At the r2SCAN with HSE06 band edges level, the Cl_O defect in Mg2B2O5 (P-1, no. 2) (2i site at (0.27, 0.72, 0.51)) shows a zero phonon line (hole capture at charge -1) of 4.31 eV, a relaxation energy (hole capture at charge -1) of 2.41 eV, a mean phonon energy (hole capture at charge -1) of 90 meV, a lower bound on the Huang Rhys factor (hole capture at charge -1) of 26.7, a classical barrier to nonradiative capture (hole capture at charge -1) of 0.38 eV and an emission peak if radiative (hole capture at charge -1) of 1.91 eV.
At the DFT-HSE06 level, Li4PbCoO6 (C2, no. 5) shows a computed band gap of 2.91 eV.
At the DFT-r2SCAN level, MgGaON (Pca21, no. 29) shows an electron density of states mass of 0.26 m_e, an effective density of conduction states at 300 K of 3.4e+18 per cm³, a distance to the next conduction band of 3.31 eV, a hole mass of 1.6 m_e, a hole density of states mass of 3.8 m_e and an effective density of valence states at 300 K of 1.8e+20 per cm³.
At the DFT-r2SCAN level, NiAgZn2 (R-3m, no. 166) shows a mean Bader charge (Ni) of -0.19 e, a mean Bader charge (Ag) of -0.18 e and a mean Bader charge (Zn) of 0.18 e.
According to DFT-HSE06, the (001) surface plane of SrO2 (Immm, no. 71) (9.7 Å thick layer) has a computed smallest direct gap of 3.682 eV.
At the r2SCAN+rVV10 level, amorphous In80Al11Sn9 oxide (remark: a learned potential made the glass) shows an electronic dielectric constant of 4.28 and a static dielectric constant of 15.0.
According to DFT-r2SCAN, Mn5Pt2S12 (I41/amd) has a shear modulus of 26 GPa and a Young's modulus of 68 GPa.
At the DFT-r2SCAN level, Pd3Al (I4/mcm, no. 140) (remark: metallic, and in good metals electrons carry most of the heat) shows a bulk over shear modulus of 3.55, a longitudinal sound speed of 4.94 km/s, a transverse sound speed of 2.23 km/s, a mean sound speed of 2.52 km/s, a Debye temperature of 307 K and a minimum lattice thermal conductivity of 0.88 W/(m K).
According to DFT-r2SCAN, NaAgTlAlS4 (I-4, no. 82) has a volume of 24.3 Å³ per atom.
According to r2SCAN+U, GaCrWO6 (P42nm, no. 102) (at T = 600 K) has a frequency below which heat is carried in 100 nm grains (50%) of 90 cm-1 and a frequency below which heat is carried in 100 nm grains (90%) of 272 cm-1.
According to DFT-r2SCAN, Ca4Zn (I4/mmm) has a bulk modulus of 22 GPa.
According to DFT-r2SCAN, silicon tantalum aluminum oxynitride glass (Si0.74Ta0.19Al0.07O1.14N0.614) (remark: a learned potential made the glass) has a computed gap with tail states of 2.626 eV.
At the rev-vdW-DF2 level, Ni2AuIn (P4/mmm) shows a lowest optical phonon at the zone centre (negative if imaginary) of 95.47 cm⁻¹.
At the DFT-r2SCAN level, a film of ZrZn2 on α-Ga2O3(11-20) shows an interface energy of -3.05 J/m².
At the DFT-r2SCAN level, the (11-20) surface of Li4SrAs2 (R-3m) (4.4 Å film) shows a surface electron affinity of 2.09 eV.
According to r2SCAN+rVV10, AgPbCl3 (Cm, no. 8) has an energy above hull of 75 meV/atom, a cohesive energy of 3.11 eV/atom, a density of 5.07 g/cm³ and a formation energy with spin-orbit coupling of -1.009 eV/atom.
According to DFT-HSE06, Cs4Cu3Ag (Pmm2, no. 25) has a volume of 43.5 Å³ per atom.
At the DD-RSH-CAM with spin-orbit coupling level, W(N3)6 (P-3, no. 147) shows a computed excess of the least direct gap over the band gap by DD-RSH-CAM of 0.02 eV.
According to r2SCAN+U, CaVP4O12 (C2/c, no. 15) has a nearest neighbours (P–O) of 1.47 Å, a nearest neighbours (V–O) of 2.10 Å and a nearest neighbours (Ca–O) of 2.24 Å.
At the DFT-HSE06 level, C on Si's site next to C on Si's site in α-quartz SiO2 (P3221) (remark: C_Si–C_Si(0) may not be converged) shows a binding energy (positive if they attract) (Fermi level at mid-gap) of -0.57 eV and a binding energy (positive if they attract) (between neutral defects) of -0.57 eV.
At the DFT-r2SCAN level, SrMg4Ir (Pmma, no. 51) shows a colour CIELAB (L*) of 80, a colour CIELAB (a*) of 5, a colour CIELAB (b*) of 5 and a colour CIELAB (C*) of 7.
According to DFT-r2SCAN, VSbO4 (I41md, no. 109) has a bulk over shear modulus of 1.97, a longitudinal sound speed of 7.84 km/s, a transverse sound speed of 4.31 km/s, a mean sound speed of 4.81 km/s, a Debye temperature of 643 K and a minimum lattice thermal conductivity of 1.9 W/(m K).
According to DFT-r2SCAN, PuTc2Ge2C (P4/mmm, no. 123) has a mean Bader charge (Pu) of 1.44 e, a mean Bader charge (Tc) of 0.28 e, a mean Bader charge (Ge) of -0.40 e and a mean Bader charge (C) of -1.21 e.
At the DFT-HSE06 level, Sr3TiNb2O9 (P-3m1, no. 164) shows a sizes of the largest moments within atomic spheres (Ti) of 0.22 μB and a sizes of the largest moments within atomic spheres (Nb) of 0.19 μB.
According to DFT-r2SCAN, Co2Pd9Cu (P4/mmm) has a nearest neighbours (Co–Pd) of 2.69 Å, a nearest neighbours (Pd–Cu) of 2.71 Å and a nearest neighbours (Pd–Pd) of 2.71 Å.
According to DFT-r2SCAN, MgOs3B4 (Cmcm) has a plasma frequency of 3.60 eV, a rms Fermi velocity of 4.34 ×10⁵ m/s, a resistivity times mean free path of 17.4 ×10⁻¹⁶ Ω m², a lowest plasma frequency of 1.90 eV, a highest plasma frequency of 4.81 eV and a resistivity times mean free path along best axis of 10.8 ×10⁻¹⁶ Ω m².
According to r2SCAN+U, SrBiMn2O6 (I4mm, no. 107) has a field gradient Vzz (Sr) of 1.99 ×10²¹ V/m², a field gradient's asymmetry (Sr) of 0.00, a quadrupole coupling size (Sr) of 14.7 MHz, a highest NQR line (Sr) of 2.45 MHz, a field gradient Vzz (Bi) of -28.0 ×10²¹ V/m² and a field gradient's asymmetry (Bi) of 0.00.
According to DFT-r2SCAN, ZrPdAu4 (C2/m, no. 12) has a unscreened plasma energy of free electrons of 3.60 eV, a least unscreened plasma energy over polarisations of 3.36 eV, a lowest plasmon of 10.67 eV, a sunlight absorbed by an opaque piece of 44 %, a daylight through a 10 nm film of 25 % and a width of hyperbolic range of 0.00 eV.
According to DFT-r2SCAN, CeMg2Si2 (P4/mmm) has an electrons per atom (filled shells, Ce 5d) of 2.5, a band centre from the Fermi level (filled shells, Ce 5d) of -2.29 eV, an electrons per atom (filled shells, Ce 4f) of 1.2, a band centre from the Fermi level (filled shells, Ce 4f) of -0.30 eV, an electrons per atom (filled shells, Si 3p) of 3.4 and a band centre from the Fermi level (filled shells, Si 3p) of -2.77 eV.
At the r2SCAN+U+rVV10 level, Co2PuCl8 (P-1, no. 2) shows a volume of 22.5 Å³ per atom.
At the DFT-r2SCAN level, As2O5 (P212121, no. 19) shows an electrons per atom (filled shells, As 4s) of 0.6, a band centre from the valence band top (filled shells, As 4s) of -10.10 eV, an electrons per atom (filled shells, As 4p) of 1.2, a band centre from the valence band top (filled shells, As 4p) of -5.98 eV, an electrons per atom (filled shells, O 2p) of 4.9 and a band centre from the valence band top (filled shells, O 2p) of -2.88 eV.
According to DFT-r2SCAN, La2Ir4SnAs3 (P-4m2, no. 115) has a mean interband ε2 from 800 to 2500 nm of 23.